First-principles data

We ran r2SCAN on orthorhombic copper germanide (Cu2Ge) [No. 62] and found that its unscreened free-carrier plasma energy ħω_p is 6.82 eV, its minimum principal-axis bare plasma energy ħω_p,min is 6.00 eV, its lowest plasmon excitation energy is 16.45 eV, its −Re(ε)/Im(ε) at a wavelength of 633 nm is 1.4, its opaque-surface solar absorptance α_sol is 24 % and its VLT (10 nm film) is 27 %.

When tetragonal Ca-V-Rh compound CaVRh2 [No. 123] is calculated with r2SCAN, the unscreened free-carrier plasma energy ħω_p is 3.68 eV, the minimum principal-axis bare plasma energy ħω_p,min is 3.45 eV, the lowest plasmon excitation energy is 10.59 eV, the opaque-surface solar absorptance α_sol is 42 %, the VLT (10 nm film) is 14 % and the spectral width of the indefinite-permittivity range is 0.00 eV.

We ran r2SCAN on monoclinic La-Y-Ni-Ga compound La2YNi4Ga2 [No. 12] and found that its unscreened free-carrier plasma energy ħω_p is 2.95 eV, its minimum principal-axis bare plasma energy ħω_p,min is 2.32 eV, its lowest plasmon excitation energy is 12.89 eV, its −Re(ε)/Im(ε) at a wavelength of 633 nm is 0.08, its opaque-surface solar absorptance α_sol is 40 % and its VLT (10 nm film) is 24 %.

We ran r2SCAN on monoclinic Ca-Pd-Al compound Ca3Pd4Al7 [No. 12] and found that its unscreened free-carrier plasma energy ħω_p is 4.05 eV, its minimum principal-axis bare plasma energy ħω_p,min is 2.73 eV, its lowest plasmon excitation energy is 13.54 eV, its −Re(ε)/Im(ε) at a wavelength of 633 nm is 0.63, its opaque-surface solar absorptance α_sol is 32 % and its VLT (10 nm film) is 27 %.

When tetragonal ytterbium silicide (YbSi3) [No. 139] is calculated with r2SCAN, the unscreened free-carrier plasma energy ħω_p is 3.42 eV, the minimum principal-axis bare plasma energy ħω_p,min is 3.24 eV, the lowest plasmon excitation energy is 17.22 eV, the −Re(ε)/Im(ε) at a wavelength of 633 nm is 0.08, the opaque-surface solar absorptance α_sol is 36 % and the VLT (10 nm film) is 13 %.

We ran r2SCAN on orthorhombic nickel palladium telluride (NiPd3Te2) [No. 72] and found that its unscreened free-carrier plasma energy ħω_p is 4.46 eV, its minimum principal-axis bare plasma energy ħω_p,min is 3.44 eV, its lowest plasmon excitation energy is 14.26 eV, its −Re(ε)/Im(ε) at a wavelength of 633 nm is 0.38, its opaque-surface solar absorptance α_sol is 41 % and its VLT (10 nm film) is 41 %.

We ran r2SCAN on BaMg3Ag [P21/m] and found that its unscreened free-carrier plasma energy ħω_p is 3.65 eV, its minimum principal-axis bare plasma energy ħω_p,min is 3.59 eV, its lowest plasmon excitation energy is 9.11 eV, its −Re(ε)/Im(ε) at a wavelength of 633 nm is 0.86, its opaque-surface solar absorptance α_sol is 29 % and its VLT (10 nm film) is 31 %.

When orthorhombic Ca-Rh-Sn compound CaRhSn2 [No. 63] is calculated with r2SCAN, the unscreened free-carrier plasma energy ħω_p is 4.22 eV, the minimum principal-axis bare plasma energy ħω_p,min is 3.64 eV, the lowest plasmon excitation energy is 14.65 eV, the opaque-surface solar absorptance α_sol is 46 %, the VLT (10 nm film) is 33 % and the spectral width of the indefinite-permittivity range is 0.00 eV.

When IrPtIn2 [P4/mmm] is calculated with r2SCAN, the unscreened free-carrier plasma energy ħω_p is 6.25 eV, the minimum principal-axis bare plasma energy ħω_p,min is 5.52 eV, the lowest plasmon excitation energy is 14.64 eV, the opaque-surface solar absorptance α_sol is 42 %, the VLT (10 nm film) is 31 % and the spectral width of the indefinite-permittivity range is 0.00 eV.

When trigonal Sc-Cu-Ga compound Sc3CuGa2 [No. 164] is calculated with r2SCAN, the unscreened free-carrier plasma energy ħω_p is 2.75 eV, the minimum principal-axis bare plasma energy ħω_p,min is 2.61 eV, the lowest plasmon excitation energy is 13.87 eV, the opaque-surface solar absorptance α_sol is 48 %, the VLT (10 nm film) is 25 % and the spectral width of the indefinite-permittivity range is 0.00 eV.

We ran r2SCAN on La3RhAu2 [C2/m] and found that its unscreened free-carrier plasma energy ħω_p is 3.35 eV, its minimum principal-axis bare plasma energy ħω_p,min is 3.29 eV, its lowest plasmon excitation energy is 11.23 eV, its −Re(ε)/Im(ε) at a wavelength of 633 nm is 1.2, its opaque-surface solar absorptance α_sol is 39 % and its VLT (10 nm film) is 44 %.

When hexagonal Y-Rh-Sn compound YRh2Sn [No. 194] is calculated with r2SCAN, the unscreened free-carrier plasma energy ħω_p is 4.08 eV, the minimum principal-axis bare plasma energy ħω_p,min is 3.31 eV, the lowest plasmon excitation energy is 13.11 eV, the −Re(ε)/Im(ε) at a wavelength of 633 nm is 0.35, the opaque-surface solar absorptance α_sol is 40 % and the VLT (10 nm film) is 28 %.

When trigonal silver aluminum fluoride (Ag6AlF8) [No. 164] is calculated with r2SCAN, the unscreened free-carrier plasma energy ħω_p is 2.35 eV, the minimum principal-axis bare plasma energy ħω_p,min is 1.54 eV, the lowest plasmon excitation energy is 1.45 eV, the interband threshold energy E_ib is 2.76 eV, the spectral width of the transmission window above the plasmon is 1.30 eV and the opaque-surface solar absorptance α_sol is 75 %.

When tetragonal Mg-Pd-Cu compound Mg6PdCu [No. 139] is calculated with r2SCAN, the unscreened free-carrier plasma energy ħω_p is 6.95 eV, the minimum principal-axis bare plasma energy ħω_p,min is 6.47 eV, the lowest plasmon excitation energy is 11.54 eV, the −Re(ε)/Im(ε) at a wavelength of 633 nm is 1.2, the opaque-surface solar absorptance α_sol is 20 % and the VLT (10 nm film) is 21 %.

We ran r2SCAN on Ta2NbPt3 [Pmma] and found that its unscreened free-carrier plasma energy ħω_p is 4.83 eV, its minimum principal-axis bare plasma energy ħω_p,min is 3.37 eV, its lowest plasmon excitation energy is 14.45 eV, its −Re(ε)/Im(ε) at a wavelength of 633 nm is 0.15, its opaque-surface solar absorptance α_sol is 37 % and its VLT (10 nm film) is 17 %.

When cubic Ti-Ir-Cu-Zn compound TiIrCuZn [No. 216] is calculated with r2SCAN, the unscreened free-carrier plasma energy ħω_p is 4.70 eV, the lowest plasmon excitation energy is 14.82 eV, the opaque-surface solar absorptance α_sol is 46 %, the VLT (10 nm film) is 22 % and the avg. Im ε_inter for λ from 800 to 2500 nm is 24.